Mn2TiO4 in P4322, at 600 K; r2SCAN+U; frequency at which the normalised accumulated lattice thermal conductivity for 100 nm crystallites reaches 50% 61 1/cm; frequency at which the normalised accumulated lattice thermal conductivity for 100 nm crystallites reaches 90% 143 1/cm
orthorhombic BaPtAs2 in Cmcm, orthorhombic; SevenNet-l3i5 (machine-learned potential); atomic volume 24 A^3/atom
rhombohedral Ba2EuTaO6 in R-3, rhombohedral; DFT (r2SCAN); root mean square atomic displacement (Ba, ∥ c, 298 K) 0.098 angstrom; rms thermal displacement of Ba atoms normal to the c axis at 298 K 0.093 angstrom; root mean square atomic displacement (Eu, ∥ c, 298 K) 0.070 angstrom; rms thermal displacement of Eu atoms normal to the c axis at 298 K 0.066 angstrom; root mean square atomic displacement (Ta, ∥ c, 298 K) 0.064 angstrom; rms thermal displacement of Ta atoms normal to the c axis at 298 K 0.059 angstrom
cubic SrPd4In in F-43m, cubic; DFT (r2SCAN); unscreened free-carrier plasma energy ħω_p 3.91 eV; first (lowest) plasmon energy 8.98 eV; plasmonic FOM (−Re ε/Im ε) at 633 nm 0.38; absorptance averaged over the solar spectrum in the opaque limit 37 %; luminous transmittance of a 10 nm thick film 22 %; average imaginary part of the interband relative permittivity (800–2500 nm) 38
tetragonal RbK2Ni2F7 in I4/mmm, tetragonal; r2SCAN+U shifted to the HSE06 gap; direct optical absorption onset E_onset at 1 μm⁻¹ 6.52 eV; calculated absorption onset energy minus bandgap 0.25 eV; direct optical absorption onset E_onset at 10 μm⁻¹ 6.63 eV; α_dir(589 nm) 0.00 per μm; ideal solar cell efficiency η (thickness L = 0.5 μm, direct absorption) 0.0 %
glassy B23.2Si15.5O52.1N9.2; r2SCAN+rVV10 (remark: a learned potential made the glass); harmonic specific heat at 500 K 1.10 J g⁻¹ K⁻¹; harmonic specific heat at 600 K 1.20 J g⁻¹ K⁻¹
tetragonal HfGeS in P4/nmm, tetragonal; DFT (r2SCAN); 5d-projected electron count per Hf site in the occupied bands 2.9; 4s-projected electron count per Ge site in the occupied bands 1.3; germanium 4s band centre (filled states only, Fermi level at zero) -9.57 eV; 4p-projected electron count per Ge site in the occupied bands 2.8; 3p-projected electron count per S site in the occupied bands 4.6; sulfur 3p band centre (filled states only, Fermi level at zero) -5.15 eV
trigonal SrRu2O6 in P-31m, trigonal; optB88-vdW; wavenumber of the lowest-lying optical phonon at the Brillouin zone centre (negative if imaginary) 94.21 1/cm
tetragonal Rb2FeF5 in P4/mmm, tetragonal, uniaxial [001] strain of +1.5%; DFT-PBEsol; strain energy Es 1.079 meV atom⁻¹; applied uniaxial stress (σ > 0 for tension) 1.248 GPa
orthorhombic KGdMgTe3 in Cmcm, orthorhombic; r2SCAN+rVV10; effective electron mass in the c direction 13 m0; me* along a 22 m0
(20-1) monoclinic Y2RhSi2 surface in C2/m, monoclinic; DFT (r2SCAN); surface energy 1.1 J m-2
Sr2SSe in P4/mmm, -2.25% biaxial strain in the (110) plane; HSE06+BSE; refractive index at 589 nm including excitonic effects 2.472
Cu3ScS3 in R-3; DFT (r2SCAN); absolute value of eQV_zz/h at the scandium nucleus 3.61 MHz; highest nuclear quadrupole resonance frequency of scandium 0.774 MHz; EFG Vzz (S) 1.31 ×10²¹ V/m²; sulfur electric field gradient (EFG) asymmetry parameter 0.39; absolute value of eQV_zz/h at the sulfur nucleus 2.19 MHz; highest nuclear quadrupole resonance frequency of sulfur 1.12 MHz
tetragonal Ca3AgGa2 in P4/mmm, tetragonal; DFT (r2SCAN); CIE 1976 lightness 84; CIELAB red-green coordinate a* 1; color parameter b* 14; C* 14
monoclinic Mo2VSe6 in Cm, monoclinic; vdW-DF2; average DOS within approximately ±0.4 eV of the Fermi level 0.432 states/eV per atom
tetragonal Ni2N in P4/mmm, tetragonal; DFT (r2SCAN); magnetic moment 0.0 μB/atom
tetragonal Co2CuAl4 in I4/mmm, tetragonal; DFT (r2SCAN); a-axis length 2.758 angstrom; unit cell dimension c 24.42 angstrom; crystallographic density Dx 5.173 g/cm^3; average nearest-neighbor distance 2.507 angstrom
tetragonal Ba2Sr4ZrO8 in I4/mmm, tetragonal; DFT-PBEsol; effective mass of electrons 0.64 m0
Ca2PCl in R-3m; DFT-PBEsol (remark: without LO-TO splitting); highest optical phonon frequency at Γ 276 1/cm
hexagonal Ag3GaI4 in P63/mmc, hexagonal; r2SCAN+rVV10; crystallographic density Dx 6.28 g/cm^3; energy above the lowest-energy combination of other phases 127 meV atom⁻¹; cohesive energy of the solid 2.53 eV/atom
cubic SnMoO4 in P213, cubic; derived from HSE06, and from the study of self-trapping (r2SCAN, with the carrier's self-interaction removed), with any spin-orbit correction; calculated energy gap, corrected for any spin-orbit coupling, minus the depth of the self-trapped electron state below the CBM 2.03 eV
cubic Na2Se(111) deposited on hexagonal WSe2(0001); r2SCAN+rVV10; W_sep 0.265 J m-2; shortest film–substrate distance 3.00 angstrom; interface dipole potential step ΔV -0.386 eV
triclinic TiNb2O4 in P1, triclinic; r2SCAN+U; atomic volume 12 A^3/atom
orthorhombic GaAl4P5 in Imm2, orthorhombic, evaluated at temperature T = 300 K; DFT (r2SCAN); κ_lat 44 W/mK; isotopically pure lattice thermal conductivity 45 W/mK; lattice thermal conductivity κL for 100 nm grains 15 W/mK; lattice contribution to the thermal diffusivity 26 mm²/s; isochoric heat capacity Cv 1.68 MJ/(m³ K); heat-capacity-weighted relative anharmonic linewidth (% of phonon frequency) 0.35